First-principles data

With r2SCAN+U, we obtain for Pd₃NiCs₂F₁₂ [No. 12] an average net Bader charge per Cs atom of 0.95 e, an average net Bader charge per Ni atom of 1.53 e, an average net Bader charge per Pd atom of 1.52 e and an average net Bader charge per F atom of -0.67 e. Calculations on UBaK₂Se₄ [No. 10] with r2SCAN+rVV10 yield an average net Bader charge per K atom of 0.81 e, an average net Bader charge per Ba atom of 1.41 e, an average net Bader charge per U atom of 2.01 e and an average net Bader charge per Se atom of -1.26 e. With r2SCAN+rVV10, we obtain for Sr3Sc2Bi4 [C2/m] an average net Bader charge per Sr atom of 1.40 e, an average net Bader charge per Sc atom of 1.46 e and an average net Bader charge per Bi atom of -1.78 e. Calculations on BaAlSi [Pnma] with r²SCAN yield an average net Bader charge per Ba atom of 1.20 e, an average net Bader charge per Al atom of 1.07 e and an average net Bader charge per Si atom of -2.27 e. With r²SCAN, we obtain for Au₉Pd₄Sc₁₁ [No. 65] an average net Bader charge per Sc atom of 1.64 e, an average net Bader charge per Pd atom of -1.21 e and an average net Bader charge per Au atom of -1.46 e. With r²SCAN, we obtain for AuLa₃ [No. 62] an average net Bader charge per La atom of 0.68 e and an average net Bader charge per Au atom of -2.05 e. Calculations on Al₅CuPdBa [No. 44] with r²SCAN yield an average net Bader charge per Ba atom of 1.16 e, an average net Bader charge per Pd atom of -3.42 e, an average net Bader charge per Cu atom of -2.50 e and an average net Bader charge per Al atom of 0.95 e. With r2SCAN+rVV10, we obtain for NaSr3Br7 [Cmcm] an average net Bader charge per Na atom of 0.88 e, an average net Bader charge per Sr atom of 1.61 e and an average net Bader charge per Br atom of -0.82 e. With r²SCAN, we obtain for Ca2UH8 [Immm] an average net Bader charge per Ca atom of 1.49 e, an average net Bader charge per U atom of 2.00 e and an average net Bader charge per H atom of -0.62 e. Calculations on Ti2Ta [P6/mmm] with r²SCAN yield an average net Bader charge per Ti atom of 0.65 e and an average net Bader charge per Ta atom of -1.30 e. Calculations on MgPbO₃ [No. 161] with r²SCAN yield an average net Bader charge per Pb atom of 2.10 e, an average net Bader charge per Mg atom of 1.76 e and an average net Bader charge per O atom of -1.28 e. With r²SCAN, we obtain for CeGdCu2O2Te2 [P4mm] an average net Bader charge per Ce atom of 1.98 e, an average net Bader charge per Gd atom of 2.05 e, an average net Bader charge per Cu atom of 0.24 e, an average net Bader charge per O atom of -1.36 e and an average net Bader charge per Te atom of -0.89 e. Calculations on RuAlBaO₆ [No. 149] with r²SCAN yield an average net Bader charge per Ba atom of 1.72 e, an average net Bader charge per Al atom of 2.58 e, an average net Bader charge per Ru atom of 2.37 e and an average net Bader charge per O atom of -1.11 e. Calculations on Mg2MoIr5B2 [P4/mbm] with r²SCAN yield an average net Bader charge per Mg atom of 1.67 e, an average net Bader charge per Mo atom of 0.94 e, an average net Bader charge per Ir atom of -0.91 e and an average net Bader charge per B atom of 0.13 e. Calculations on Y₂CBr₂ [No. 166] with r2SCAN+rVV10 yield an average net Bader charge per Y atom of 1.89 e, an average net Bader charge per C atom of -2.31 e and an average net Bader charge per Br atom of -0.73 e. Calculations on PbTiO3 [Cc] with r²SCAN yield an average net Bader charge per Pb atom of 1.35 e, an average net Bader charge per Ti atom of 2.31 e and an average net Bader charge per O atom of -1.22 e. Calculations on GaIn₇Sr₂ [No. 115] with r²SCAN yield an average net Bader charge per Sr atom of 1.42 e, an average net Bader charge per In atom of -0.35 e and an average net Bader charge per Ga atom of -0.37 e. With r²SCAN, we obtain for Li4BiGaO6 [C2] an average net Bader charge per Li atom of 0.91 e, an average net Bader charge per Bi atom of 2.56 e, an average net Bader charge per Ga atom of 1.95 e and an average net Bader charge per O atom of -1.35 e. Calculations on Zn₄PtMn [No. 11] with r²SCAN yield an average net Bader charge per Mn atom of 0.67 e, an average net Bader charge per Pt atom of -1.18 e and an average net Bader charge per Zn atom of 0.13 e. Calculations on Na2AgUCl8 [P2/m] with r2SCAN+U yield an average net Bader charge per Na atom of 0.90 e, an average net Bader charge per Ag atom of 0.61 e, an average net Bader charge per U atom of 2.54 e and an average net Bader charge per Cl atom of -0.62 e. Calculations on KMoS₂O₈ [No. 147] with r2SCAN+U yield an average net Bader charge per K atom of 0.91 e, an average net Bader charge per Mo atom of 2.14 e, an average net Bader charge per S atom of 4.10 e and an average net Bader charge per O atom of -1.41 e. With r2SCAN+rVV10, we obtain for MgSbS₂Br [No. 12] an average net Bader charge per Mg atom of 1.70 e, an average net Bader charge per Sb atom of 1.32 e, an average net Bader charge per S atom of -1.11 e and an average net Bader charge per Br atom of -0.81 e. With r²SCAN, we obtain for LaLiGe₂ [No. 62] an average net Bader charge per Li atom of 0.85 e, an average net Bader charge per La atom of 1.45 e and an average net Bader charge per Ge atom of -1.15 e. With r²SCAN, we obtain for CuNi₈Fe₂ [No. 12] an average net Bader charge per Fe atom of 0.50 e, an average net Bader charge per Ni atom of -0.11 e and an average net Bader charge per Cu atom of -0.10 e.